YbP5 (P21) was studied in DFT-r2SCAN, where its μ0M equals 0.001 T and its spin polarization at the Fermi level equals 30 %.

Within r2SCAN+rVV10, Ba2Np3S8 (C2/m) is found to have a μ0M of 0.27 T.

Within r2SCAN+rVV10, PdTiTe4 (P2/m) is found to have a μ0M of 0.015 T and a spin polarization at the Fermi level of 17 %.

Within DFT-r2SCAN, Ca2ScNpN4 (P2/m) is found to have a μ0M of 0.21 T.